Simulation summary

## La2YSnO in P4/mmm
r2SCAN results
electronic density of states N(EF) with SO coupling: 0.74 per eV per atom

## Y3PdPt2In2Sn in Amm2
r2SCAN results
electronic density of states N(EF) with SO coupling: 0.44 per eV per atom

## Ir in P6₃/mmc, #194
r2SCAN results
electronic density of states N(EF) with SO coupling: 0.99 per eV per atom
cohesive energy Ec including the spin-orbit interaction: 6.35 eV/atom
experiment: Ir (Fm-3m): cohesive energy = 6.94 eV per atom (0 K)

## Hf4SnGe in P4/mcc
r2SCAN results
electronic density of states N(EF) with SO coupling: 0.37 per eV per atom

## Pt2Ta9S6 in P-62m
r2SCAN results
electronic density of states N(EF) with SO coupling: 0.37 per eV per atom
cohesive energy Ec including the spin-orbit interaction: 6.48 eV/atom

## La₂AuGa₇ in P4̄m2, #115
r2SCAN results
electronic density of states N(EF) with SO coupling: 0.17 per eV per atom

## Ag₃ScSb₃Se₈ in R3̄m, #166
r2SCAN results
electronic density of states N(EF) with SO coupling: 0.26 per eV per atom

## Y₈BiSb₃Te₄ in R3̄m, #166
r2SCAN+rVV10 results
electronic density of states N(EF) with SO coupling: 0.38 per eV per atom

## Pd₇AlP₂Te₂ in I4/mmm, #139
r2SCAN results
electronic density of states N(EF) with SO coupling: 0.25 per eV per atom

## Sc₄SbTe₃ in I4/mmm, #139
r2SCAN+rVV10 results
electronic density of states N(EF) with SO coupling: 0.58 per eV per atom

## Hf₃AuC in Cmcm, #63
r2SCAN results
electronic density of states N(EF) with SO coupling: 0.42 per eV per atom

## La₂Ir₄GaP₃ in P4̄m2, #115
r2SCAN results
electronic density of states N(EF) with SO coupling: 0.52 per eV per atom

## ScHfPtZn in F4̄3m, #216
r2SCAN results
electronic density of states N(EF) with SO coupling: 0.80 per eV per atom
cohesive energy Ec including the spin-orbit interaction: 4.89 eV/atom

## Pd4Pt4Sn in I4/mmm
r2SCAN results
electronic density of states N(EF) with SO coupling: 0.95 per eV per atom

## La₃AuSi₃ in Imm2, #44
r2SCAN results
electronic density of states N(EF) with SO coupling: 0.50 per eV per atom

## Mg3PtBi in P21/m
r2SCAN results
electronic density of states N(EF) with SO coupling: 0.26 per eV per atom

## Ba3Pd4Bi4 in Pmmm
r2SCAN+rVV10 results
electronic density of states N(EF) with SO coupling: 0.32 per eV per atom

## Na₃Pu₂VSe₆ in C2/m, #12
r2SCAN results
electronic density of states N(EF) with SO coupling: 0.31 per eV per atom

## SrPtIn₆ in P4/mmm, #123
r2SCAN results
electronic density of states N(EF) with SO coupling: 0.31 per eV per atom

## La₃Cu₃Au₂ in Cmcm, #63
r2SCAN results
electronic density of states N(EF) with SO coupling: 0.70 per eV per atom

## La4SiSI2 in P2/m
r2SCAN+rVV10 results
electronic density of states N(EF) with SO coupling: 0.39 per eV per atom

## Hf₂TiS₄ in C2/m, #12
r2SCAN results
electronic density of states N(EF) with SO coupling: 0.35 per eV per atom
cohesive energy Ec including the spin-orbit interaction: 5.73 eV/atom

## VRh₄Pt₂ in C2/m, #12
r2SCAN results
electronic density of states N(EF) with SO coupling: 0.92 per eV per atom
cohesive energy Ec including the spin-orbit interaction: 5.42 eV/atom

## CaY₂SnN in P4/mmm, #123
r2SCAN results
electronic density of states N(EF) with SO coupling: 0.39 per eV per atom

## In₂Sn in R3̄m, #166
r2SCAN results
electronic density of states N(EF) with SO coupling: 0.39 per eV per atom

## Pt₉InSn₂ in P4/mmm, #123
r2SCAN results
electronic density of states N(EF) with SO coupling: 0.44 per eV per atom

## Sr₃Ir₄Ga₄ in I4̄3m, #217
r2SCAN results
electronic density of states N(EF) with SO coupling: 0.52 per eV per atom

## Sr2YPt4Ga3 in P-4m2
r2SCAN results
electronic density of states N(EF) with SO coupling: 0.56 per eV per atom

## Fe₂Rh₃Ir₄ in C2/m, #12
r2SCAN results
electronic density of states N(EF) with SO coupling: 0.90 per eV per atom
cohesive energy Ec including the spin-orbit interaction: 5.69 eV/atom

## Ni3InSn5 in C2/m
r2SCAN results
electronic density of states N(EF) with SO coupling: 0.28 per eV per atom

## Hf₂ZrMn in P4/mmm, #123
r2SCAN results
electronic density of states N(EF) with SO coupling: 0.97 per eV per atom
cohesive energy Ec including the spin-orbit interaction: 5.20 eV/atom

## MnPt₇Sb₂ in I4/mmm, #139
r2SCAN results
electronic density of states N(EF) with SO coupling: 0.44 per eV per atom